When Cs2LuGaO4 in Cc is calculated with r²SCAN, the E_f is -2.42 eV/atom. When MnSbS2Br in C2/m is calculated with r²SCAN+rVV10, the calculated smallest direct band-gap energy E_g,dir is 1.65 eV and the calculated SOC-corrected band gap is 1.46 eV. When SrC2O2N2 in R3c is calculated with r²SCAN, the magnetization M is 0.00 Bohr magnetons per atom. When the FeRh2Pt (100) surface in I-4m2 (3.8 Å film) is calculated with vdW-DF2 (remark: doubtful: it includes the strain energy of another functional's geometry), the specific surface energy is 1.62 J/m2.